First-principles data

r2SCAN run on Zr2FeCo3 (R-3m) finished: mean atomic volume = 14.3 A^3/atom
vdW-DF3-opt2 run on KCN (Pmmn) finished: modulus of elasticity in shear (isotropic) = 6.27 GPa, polycrystalline elastic modulus E = 16.9 GPa, polycrystalline Poisson's ratio ν = 0.349
r2SCAN run on TaRu3 (R-3m), (0001) surface, ending in 3 Ru over Ta finished: E_surf = 2.56 J m⁻²
r2SCAN run on Hf2AuZn6 (P-3m1) finished: Zn quadrupolar coupling constant CQ (absolute value) = 6.83 MHz, highest pure quadrupole resonance frequency of zinc = 1.89 MHz